BaO6SnTe (P312, #149) | r²SCAN | powder d 0.25 pm/V | largest d with pump and harmonic polarised alike 0.36 pm/V | Miller ratio 0.023 pm/V
CsGaHO10P3 (C2, #5) | r²SCAN | powder d 0.34 pm/V | largest d with pump and harmonic polarised alike 0.57 pm/V | Miller ratio 0.122 pm/V
Cu4Se4Zr (I-42m, #121) | r²SCAN | powder d 55.1 pm/V | largest d with pump and harmonic polarised alike 75.2 pm/V | Miller ratio 0.124 pm/V
chalcopyrite GaInP2 | r²SCAN | powder d 49.9 pm/V | largest d with pump and harmonic polarised alike 68.2 pm/V | Miller ratio 0.078 pm/V